Simulation summary

Task: estimate the LDA result for SrAg2PbS4 (I-42m).
Answer: volume 22.0 Å³/atom